Compound	Symmetry	Method	Vibrational entropy (50 K) [J/(mol K)]	Vibrational entropy (100 K) [J/(mol K)]	Vibrational entropy (200 K) [J/(mol K)]	Vibrational entropy (298 K) [J/(mol K)]	Vibrational entropy (600 K) [J/(mol K)]	Vibrational entropy (1000 K) [J/(mol K)]
Ag2 S3 Se1 Y2	Cm	r2SCAN	45.6	116.0	225.6	298.4	434.4	535.2
Co1 Mg6 O8 Zn1	P4/mmm	r2SCAN+U	5	34	141	248	488	683
Au1 Ba2 F2 Te2	P-4m2	r2SCAN+rVV10	54.6	128.1	231.0	297.5	417.2	505.4
Al1 Cr3 Se8 Zn2	R-3m	r2SCAN	38	137	316	441	676	853
RbLaSi(CN2)4	I-4	r2SCAN	52	125	238	326	518	682
Ca(HSeO3)2·H2O	P-1	r2SCAN	22	73	167	244	414	563
La2CoGeO6	P21/c	r2SCAN+U	14	54	141	215	369	492
Cr1 F1 La1 O4	C2/m	r2SCAN	21.0	58.1	121.8	171.5	274.4	358.4